Computed values

| Formula | Space group | Case | Method | Result |
|---|---|---|---|---|
| Mg4Si | P4/nmm, no. 129 | - | r²SCAN | theoretical density 1.89 g/cm³; formation energy with respect to competing phases 79 meV per atom; E_coh per atom 2.35 eV/atom; total density of states (TDOS) at E_F 0.29 per eV per atom |
| Sr2AgO4 | I4/mmm, no. 139 | - | MACE-MPA-0 (machine-learned potential) | B_0 96 GPa |
| Na2BeB2O5 | C2/c, no. 15 | Ce on the Na site | DD-RSH-CAM | (0/-) charge transition level above the VBM 8.59 eV; (0/-) charge transition level below the CBM 1.05 eV; (-/2-) charge transition level above the VBM 8.75 eV; (-/2-) charge transition level below the CBM 0.89 eV |
| SrAg10Ga2 | Fmmm | - | r²SCAN | per-atom electron population of the occupied Ag(4d) states 9.9; band center ε_4d − E_F of occupied Ag states -4.97 eV; per-atom electron population of the occupied Ga(4s) states 1.3; band center ε_4s − E_F of occupied Ga states -6.72 eV; per-atom electron population of the occupied Ga(4p) states 2.7; band center ε_4p − E_F of occupied Ga states -3.48 eV |
| Ge2BiSbSe6 | R3 | - | LDA | B_0 34 GPa |
| ZnAlSbTe | R3m | - | HSE06+D3 | calculated E_g (direct) 2.00 eV; calculated band gap with SOC 1.73 eV; theoretical density 5.09 g/cm³; formation energy with respect to competing phases 14 meV per atom |
| Ba2Pd4ZnIn3 | P-4m2, no. 115 | - | r²SCAN | Re ε_r at 633 nm wavelength -11; imaginary part of the dielectric function at 633 nm 12 |
| Y6MnSn2S14 | P3, no. 143 | evaluated at temperature T = 300 K | r²SCAN | lattice thermal conductivity along the a axis within a single 100 nm grain 0.92 W/m-K; phonon thermal conductivity in the b direction inside one 100 nm grain 0.92 W/m-K; lattice thermal conductivity along the c axis within a single 100 nm grain 1.0 W/m-K |